compound, space group, method, E_form [eV atom⁻¹]
ordered Cu3In0.5Al0.5, P-6m2, PBEsol, -0.08
Ir7Mo, Fm-3m, r2SCAN, -0.14
CsO18P6VZn, P1, r2SCAN+U, -2.44
SmNi2As2, P4/nmm, r2SCAN, -0.89
CoF8K3Na3, R-3m, r2SCAN+U, -2.82
In2Mg2PdPtZr2, P-4m2, SevenNet-l3i5 (machine-learned potential), -0.48
Ac2PbS8Si2, Cc, r2SCAN+rVV10, -1.53
C3Hf2NNb2, Pmmm, r2SCAN, -1.10
CNbTi2, C2/m, r2SCAN, -0.48
CN3NbZr3, Amm2, TM, -1.52
CuGaGe, F-43m, PBEsol, -0.02
AsCl6CoCs, C2, r2SCAN+U+rVV10, -1.19
ReSnTe4, P2/m, rev-vdW-DF2, 0.03
B2BaLaO6, C2/c, r2SCAN, -2.92
Cd3S2Se4Zn3, Pm, PET-OMAD-S (machine-learned potential), -0.63
Ga2La7Ru2, Imm2, r2SCAN, -0.38